DFT results

Crystal  Symmetry  Theory  Result
La-Rh-Ag compound LaRhAg$_2$  I4/mmm, tetragonal  r²SCAN  bare Drude plasma energy 3.75 eV; lowest plasmon excitation energy 10.72 eV; interband threshold energy E$_{ib}$ 0.42 eV; solar absorptivity of the opaque material 51 %; visible light transmittance of a 10 nm film 19 %; hyperbolic window width 0.00 eV
Ba4Pt2Ag5  P2/m  r²SCAN  bare Drude plasma energy 2.79 eV; minimum unscreened plasma energy over polarizations 2.69 eV; localised surface plasmon Q factor (−ε$_1$/ε$_2$) for 633 nm light 0.05; solar absorptivity of the opaque material 52 %; visible light transmittance of a 10 nm film 40 %; hyperbolic window width 0.00 eV
CaRh3GaSi  P-6m2  r²SCAN  bare Drude plasma energy 5.57 eV; minimum unscreened plasma energy over polarizations 2.97 eV; lowest plasmon excitation energy 16.98 eV; localised surface plasmon Q factor (−ε$_1$/ε$_2$) for 633 nm light 0.40; solar absorptivity of the opaque material 36 %; visible light transmittance of a 10 nm film 30 %
Zr-Cu-In compound ZrCuIn  Cmcm, orthorhombic  r²SCAN  bare Drude plasma energy 3.36 eV; minimum unscreened plasma energy over polarizations 2.95 eV; lowest plasmon excitation energy 13.70 eV; solar absorptivity of the opaque material 48 %; visible light transmittance of a 10 nm film 24 %; hyperbolic window width 0.00 eV
FeNi2Cu  P4/mmm  r²SCAN  bare Drude plasma energy 6.74 eV; minimum unscreened plasma energy over polarizations 6.11 eV; lowest plasmon excitation energy 11.46 eV; localised surface plasmon Q factor (−ε$_1$/ε$_2$) for 633 nm light 0.26; solar absorptivity of the opaque material 32 %; visible light transmittance of a 10 nm film 18 %
Y-Ir compound Y$_6$Ir$_5$  Immm, orthorhombic  r²SCAN  bare Drude plasma energy 3.97 eV; minimum unscreened plasma energy over polarizations 3.53 eV; lowest plasmon excitation energy 11.21 eV; localised surface plasmon Q factor (−ε$_1$/ε$_2$) for 633 nm light 0.58; solar absorptivity of the opaque material 40 %; visible light transmittance of a 10 nm film 43 %
La$_2$NF  R$\bar{3}$m, rhombohedral  r²SCAN  bare Drude plasma energy 4.21 eV; minimum unscreened plasma energy over polarizations 2.63 eV; lowest plasmon excitation energy 2.68 eV; width of the transparency window above the plasmon 0.00 eV; localised surface plasmon Q factor (−ε$_1$/ε$_2$) for 633 nm light 1.4; solar absorptivity of the opaque material 38 %
Pd-Ag-Au compound PdAg$_5$Au$_2$  Cm, monoclinic  r²SCAN  bare Drude plasma energy 6.78 eV; minimum unscreened plasma energy over polarizations 6.53 eV; localised surface plasmon Q factor (−ε$_1$/ε$_2$) for 633 nm light 1.3; solar absorptivity of the opaque material 23 %; visible light transmittance of a 10 nm film 41 %; hyperbolic window width 0.00 eV
La6Mg5Sb  Cmmm  r²SCAN  bare Drude plasma energy 2.04 eV; minimum unscreened plasma energy over polarizations 1.83 eV; lowest plasmon excitation energy 11.06 eV; localised surface plasmon Q factor (−ε$_1$/ε$_2$) for 633 nm light 0.39; solar absorptivity of the opaque material 41 %; visible light transmittance of a 10 nm film 29 %
lanthanum palladium zinc phosphide La$_2$Pd$_4$ZnP$_3$  P$\bar{4}$m2, tetragonal  r²SCAN  bare Drude plasma energy 3.72 eV; minimum unscreened plasma energy over polarizations 2.78 eV; lowest plasmon excitation energy 13.69 eV; solar absorptivity of the opaque material 49 %; visible light transmittance of a 10 nm film 37 %; hyperbolic window width 0.00 eV
Ba-In-Sn compound Ba$_2$In$_2$Sn$_5$  P4/mmm, tetragonal  r²SCAN  bare Drude plasma energy 5.21 eV; minimum unscreened plasma energy over polarizations 4.04 eV; lowest plasmon excitation energy 11.33 eV; localised surface plasmon Q factor (−ε$_1$/ε$_2$) for 633 nm light 0.82; solar absorptivity of the opaque material 29 %; visible light transmittance of a 10 nm film 24 %
Y-Ru-Cu compound Y$_5$Ru$_4$Cu  P4/mmm, tetragonal  r²SCAN  bare Drude plasma energy 5.11 eV; minimum unscreened plasma energy over polarizations 5.02 eV; lowest plasmon excitation energy 11.65 eV; localised surface plasmon Q factor (−ε$_1$/ε$_2$) for 633 nm light 0.03; solar absorptivity of the opaque material 40 %; visible light transmittance of a 10 nm film 32 %